[r2SCAN+D3(BJ)] AgP2BiSe6 [R-3], sheet, 2 layers: cleavage energy Ecl = 0.30 J/m²
[rVV10] ZrSe2I2 [C2/m], sheet, 4 layers: cleavage energy Ecl = 0.29 J/m²